DFT results

rock-salt ScS [Fm-3m] by HSEsol => unit cell volume 135.7 Å³, number of atoms in the cell 8
Nb₄Al₃MgSr₈O₂₄ [P4/m, #83] by r²SCAN => unit cell volume (Z = 1) 481.6 Å³
hexagonal ZrP by r²SCAN => cell volume V 149.7 Å³, number of atoms in the cell 8
NaMgBN2 [I-4m2] by TM => volume of the unit cell 147.0 Å³, number of atoms in the cell 10, volume per atom 14.70 Å³
SnRuLaH [Pnma, #62] by r²SCAN => cell volume V 293.9 Å³, number of formula units Z 4
ZnScRbBr₆ [P312, #149] by LDA (remark: doubtful: it relaxed to a cell whose proportions differ from the given one's by over 8%) => cell volume V (Z = 1) 264.4 Å³, volume per atom 29.38 Å³
HgCdS2 [R3m] by PBEsol => unit cell volume (hexagonal axes) 301.9 Å³, number of formula units Z 3
V₂O₃F [Amm2, #38] by r2SCAN+U => volume of the conventional unit cell 639.6 Å³, number of formula units Z 10
Y₂Mg₃As₄ [P4̄3m, #215] by RPBE => cell volume 271.5 Å³, number of formula units Z 1, volume per atom 30.16 Å³
Nd₂TeS₂ [P3̄m1, #164] by PBE => unit cell volume (Z = 1) 146.2 Å³
BiHF6 [P21] by r2SCAN+rVV10 => cell volume (16 atoms) 206.4 Å³
Zn₂AuTa [Cmmm, #65] by r²SCAN => unit cell volume (8 atoms) 125.6 Å³
Ba2BiTaO6 [R-3] by MACE-MPA-0 (machine-learned potential) => unit cell volume (hexagonal axes, 30 atoms) 489.8 Å³
Ge₂SiN₄ [Pm, #6] by PBEsol => unit-cell volume (Z = 2) 163.9 Å³, volume per atom 11.71 Å³
Tl₃Cs₂I₇ [P4/mmm, #123] by r2SCAN+rVV10 => unit cell volume 515.2 Å³, number of formula units Z 1
Ga₂Sc₂LaN₅ [R3̄m, #166] by r²SCAN => volume of the conventional unit cell (hexagonal axes) 353.4 Å³, number of formula units Z 3